formula & symmetry & functional & result \\
\hline
La4SiAsTe2 & #10 & r2SCAN+rVV10 & electrons per atom (filled shells, La 5d) 2.0; electrons per atom (filled shells, La 4f) 0.2; band centre from the Fermi level (filled shells, La 4f) -2.01 eV; electrons per atom (filled shells, Si 3p) 3.1; band centre from the Fermi level (filled shells, Si 3p) -1.31 eV; electrons per atom (filled shells, As 4s) 1.5 \\
Y2Mo4Al3C3 & C2/c & DFT (r2SCAN) & electrons per atom (filled shells, C 2p) 3.1; band centre from the Fermi level (filled shells, C 2p) -4.49 eV \\
C11H8Br2N4 & #9 & r2SCAN+rVV10 & electrons per atom (filled shells, Br 4p) 5.0; band centre from the valence band top (filled shells, Br 4p) -3.01 eV \\
SrRhZn11 & C2/m & DFT (r2SCAN) & electrons per atom (filled shells, Rh 4d) 8.9; band centre from the Fermi level (filled shells, Rh 4d) -2.54 eV; electrons per atom (filled shells, Zn 3d) 10; band centre from the Fermi level (filled shells, Zn 3d) -7.64 eV \\
Rb3ScNb2O8 & #164 & DFT (r2SCAN) & electrons per atom (filled shells, Rb 4p) 6.0; band centre from the valence band top (filled shells, Rb 4p) -8.72 eV; electrons per atom (filled shells, Sc 3d) 1.1; band centre from the valence band top (filled shells, Sc 3d) -2.34 eV; electrons per atom (filled shells, Nb 4d) 2.8; band centre from the valence band top (filled shells, Nb 4d) -2.61 eV \\
Sr8Ag2Si & Cm & DFT (r2SCAN) & electrons per atom (filled shells, Ag 4d) 9.9; band centre from the Fermi level (filled shells, Ag 4d) -4.92 eV; electrons per atom (filled shells, Si 3p) 4.4; band centre from the Fermi level (filled shells, Si 3p) -1.45 eV \\
Pt12In3Sb & P4/mmm & DFT (r2SCAN) & electrons per atom (filled shells, Pt 5d) 9.0; band centre from the Fermi level (filled shells, Pt 5d) -3.22 eV; electrons per atom (filled shells, In 5s) 1.2; band centre from the Fermi level (filled shells, In 5s) -6.32 eV; electrons per atom (filled shells, In 5p) 2.0; band centre from the Fermi level (filled shells, In 5p) -4.76 eV \\
Cs2SnW3O12 & #5 & DFT (r2SCAN) & electrons per atom (filled shells, Cs 5p) 6.0; band centre from the valence band top (filled shells, Cs 5p) -6.04 eV; electrons per atom (filled shells, Sn 5s) 0.6; band centre from the valence band top (filled shells, Sn 5s) -6.40 eV; electrons per atom (filled shells, Sn 5p) 0.8; band centre from the valence band top (filled shells, Sn 5p) -3.85 eV \\